Task: estimate the r²SCAN result for Cs3HoNd2O6 [C2/m] (remark: 4f levels left out).
Answer: energy above the hull (EAH) 9 meV/atom and ρ_calc 6.70 g cm⁻³

Q: What does r²SCAN give for Cu2Rb2S4U [C2/m]?
A: The energy above the hull (EAH) is 0.0 meV/atom, the cohesive energy is 4.26 eV per atom, the ρ_calc is 5.18 g cm⁻³ and the E_form (SOC) is -1.299 eV per atom.

Q: What does r²SCAN give for Al2O7Te2 [C2/c]?
A: The energy above the hull (EAH) is 93 meV/atom, the cohesive energy is 4.87 eV per atom, the ρ_calc is 4.47 g cm⁻³ and the E_form (SOC) is -1.987 eV per atom.

Q: What does r²SCAN+U give for K3O8TiV2 [C2/m]?
A: The energy above the hull (EAH) is 31 meV/atom and the ρ_calc is 3.18 g cm⁻³.

Task: estimate the r²SCAN result for Ba3S7Ti2 [I4/mmm].
Answer: energy above the hull (EAH) 38 meV/atom, cohesive energy 5.03 eV per atom and ρ_calc 4.17 g cm⁻³

Task: estimate the r²SCAN+U result for Co2F8MgNa [Cmmm].
Answer: energy above the hull (EAH) 30 meV/atom and ρ_calc 3.77 g cm⁻³

Task: estimate the r²SCAN result for K2LiIF6 [P-1].
Answer: energy above the hull (EAH) 83 meV/atom, cohesive energy 3.35 eV per atom, ρ_calc 3.10 g cm⁻³ and E_form (SOC) -2.368 eV per atom

Task: estimate the r²SCAN result for ClNdO4W [C2/m] (remark: 4f levels left out).
Answer: energy above the hull (EAH) 0.0 meV/atom, ρ_calc 5.37 g cm⁻³ and E_form (SOC) -2.802 eV per atom